First-principles data

Compound  Symmetry  Functional  Result
Ba2In5Ge3  P-4m2  r²SCAN  number of electrons in occupied 5p states per Ba atom 6.0; occupied Ba 5p band centre relative to E_F -14.41 eV; number of electrons in occupied 5s states per In atom 1.2; occupied In 5s band centre relative to E_F -5.77 eV; number of electrons in occupied 5p states per In atom 2.2; occupied In 5p band centre relative to E_F -3.26 eV
Mn2RuSn  I-4m2, No. 119  r²SCAN  number of electrons in occupied 5p states per Sn atom 3.2; occupied Sn 5p band centre relative to E_F -4.07 eV
C7H13EuN2O12  P-1, No. 2  r2SCAN+rVV10  number of electrons in occupied 4f states per Eu atom 6.1; occupied Eu 4f band center relative to the valence band maximum -1.03 eV; number of electrons in occupied 2p states per C atom 2.1; occupied C 2p band center relative to the valence band maximum -5.58 eV; number of electrons in occupied 2p states per O atom 4.8; occupied O 2p band center relative to the valence band maximum -3.35 eV
LuFe2  P6_3/mmc, No. 194  r²SCAN  number of electrons in occupied 5d states per Lu atom 2.4; occupied Lu 5d band centre relative to E_F -1.87 eV; number of electrons in occupied 4f states per Lu atom 14; occupied Lu 4f band centre relative to E_F -4.04 eV; number of electrons in occupied 3d states per Fe atom 6.8; occupied Fe 3d band centre relative to E_F -2.03 eV
NaSrPt6B2  P6/mmm  r²SCAN  number of electrons in occupied 5d states per Pt atom 9.0; occupied Pt 5d band centre relative to E_F -3.60 eV; number of electrons in occupied 2p states per B atom 2.5; occupied B 2p band centre relative to E_F -5.46 eV
Sr4Au2O  I4/mmm, No. 139  r²SCAN  number of electrons in occupied 5d states per Au atom 9.9; occupied Au 5d band centre relative to E_F -4.73 eV; number of electrons in occupied 2p states per O atom 5.4; occupied O 2p band centre relative to E_F -4.12 eV
Heusler Co2TaGa  -  r²SCAN  number of electrons in occupied 3d states per Co atom 7.8; occupied Co 3d band centre relative to E_F -2.31 eV; number of electrons in occupied 5d states per Ta atom 4.1; occupied Ta 5d band centre relative to E_F -3.17 eV; number of electrons in occupied 4s states per Ga atom 1.1; occupied Ga 4s band centre relative to E_F -7.97 eV
1T-Li2MnO2  -  r2SCAN+U  number of electrons in occupied 3d states per Mn atom 5.2; occupied Mn 3d band center relative to the valence band maximum -2.60 eV; number of electrons in occupied 2p states per O atom 5.4; occupied O 2p band center relative to the valence band maximum -3.16 eV
ordered SrIn1.5Al0.5  P3m1, No. 156  r²SCAN  number of electrons in occupied 5s states per In atom 1.2; occupied In 5s band centre relative to E_F -6.02 eV; number of electrons in occupied 5p states per In atom 2.5; occupied In 5p band centre relative to E_F -2.38 eV; number of electrons in occupied 3p states per Al atom 2.4; occupied Al 3p band centre relative to E_F -2.43 eV
LaZrAl4  F-43m  r²SCAN  number of electrons in occupied 3p states per Al atom 2.2; occupied Al 3p band centre relative to E_F -3.31 eV
SrNiGeSi2  I4mm, No. 107  r²SCAN  number of electrons in occupied 3p states per Si atom 2.9; occupied Si 3p band centre relative to E_F -3.69 eV
CrRh6Al  P4/mmm, No. 123  r²SCAN  number of electrons in occupied 3d states per Cr atom 4.9; occupied Cr 3d band centre relative to E_F -2.39 eV; number of electrons in occupied 4d states per Rh atom 8.2; occupied Rh 4d band centre relative to E_F -2.95 eV; number of electrons in occupied 3p states per Al atom 2.1; occupied Al 3p band centre relative to E_F -4.03 eV
Rh5AgIn4  P4/mmm, No. 123  r²SCAN  number of electrons in occupied 4d states per Rh atom 8.5; occupied Rh 4d band centre relative to E_F -2.18 eV; number of electrons in occupied 4d states per Ag atom 9.8; occupied Ag 4d band centre relative to E_F -4.17 eV; number of electrons in occupied 5s states per In atom 1.0; occupied In 5s band centre relative to E_F -6.76 eV
BaCo4InO7  P1, No. 1  r2SCAN+U  number of electrons in occupied 5p states per In atom 0.7; occupied In 5p band center relative to the valence band maximum -4.44 eV; number of electrons in occupied 2p states per O atom 5.2; occupied O 2p band center relative to the valence band maximum -3.44 eV
ordered Cd0.5Zn0.5Se  Cm, No. 8  r2SCAN+rVV10  number of electrons in occupied 4d states per Cd atom 10; occupied Cd 4d band center relative to the valence band maximum -7.98 eV; number of electrons in occupied 3d states per Zn atom 10; occupied Zn 3d band center relative to the valence band maximum -6.38 eV; number of electrons in occupied 4p states per Se atom 5.2; occupied Se 4p band center relative to the valence band maximum -2.30 eV
NdCuSb2  P4/nmm, No. 129  r²SCAN  number of electrons in occupied 5d states per Nd atom 2.3; occupied Nd 5d band centre relative to E_F -2.63 eV; number of electrons in occupied 3d states per Cu atom 9.8; occupied Cu 3d band centre relative to E_F -3.13 eV; number of electrons in occupied 5s states per Sb atom 1.6; occupied Sb 5s band centre relative to E_F -9.56 eV
ordered NBr0.5Cl0.5  C2/c, No. 15  r2SCAN+rVV10  number of electrons in occupied 2p states per N atom 3.0; occupied N 2p band center relative to the valence band maximum -5.05 eV; number of electrons in occupied 4p states per Br atom 4.8; occupied Br 4p band center relative to the valence band maximum -1.91 eV; number of electrons in occupied 3p states per Cl atom 5.0; occupied Cl 3p band center relative to the valence band maximum -2.83 eV
Au2Zn4Ga  C2/m  r²SCAN  number of electrons in occupied 5d states per Au atom 9.7; occupied Au 5d band centre relative to E_F -5.32 eV; number of electrons in occupied 3d states per Zn atom 10; occupied Zn 3d band centre relative to E_F -7.68 eV; number of electrons in occupied 4s states per Ga atom 1.6; occupied Ga 4s band centre relative to E_F -6.68 eV
Cs2KMoBr6  Fm-3m, No. 225  r2SCAN+U+rVV10  number of electrons in occupied 4p states per Br atom 5.6; occupied Br 4p band center relative to the valence band maximum -1.50 eV
K2AgTaS4  Fddd  r2SCAN+rVV10  number of electrons in occupied 3p states per K atom 6.0; occupied K 3p band center relative to the valence band maximum -13.24 eV; number of electrons in occupied 4d states per Ag atom 9.8; occupied Ag 4d band center relative to the valence band maximum -3.45 eV; number of electrons in occupied 5d states per Ta atom 3.8; number of electrons in occupied 3p states per S atom 4.8
Y2In3Sn3  Pmmm  r²SCAN  number of electrons in occupied 4d states per Y atom 2.3; occupied Y 4d band centre relative to E_F -2.59 eV; number of electrons in occupied 5s states per In atom 1.2; occupied In 5s band centre relative to E_F -5.36 eV; number of electrons in occupied 5p states per In atom 1.9; occupied In 5p band centre relative to E_F -3.45 eV
Y2Pd3ZnGa4  P-4m2, No. 115  r²SCAN  number of electrons in occupied 4d states per Y atom 1.9; occupied Y 4d band centre relative to E_F -2.30 eV; number of electrons in occupied 4d states per Pd atom 9.3; occupied Pd 4d band centre relative to E_F -3.58 eV; number of electrons in occupied 3d states per Zn atom 9.9; occupied Zn 3d band centre relative to E_F -7.46 eV
C16H14Cl2Mo2N6O5  P-1, No. 2  r2SCAN+rVV10  number of electrons in occupied 4d states per Mo atom 3.5; occupied Mo 4d band center relative to the valence band maximum -4.24 eV; number of electrons in occupied 2p states per C atom 2.8; occupied C 2p band center relative to the valence band maximum -4.71 eV; number of electrons in occupied 2p states per O atom 4.6; occupied O 2p band center relative to the valence band maximum -2.78 eV
D-type Er2S3  -  r²SCAN  number of electrons in occupied 5d states per Er atom 1.8; number of electrons in occupied 3p states per S atom 4.7; occupied S 3p band center relative to the valence band maximum -2.23 eV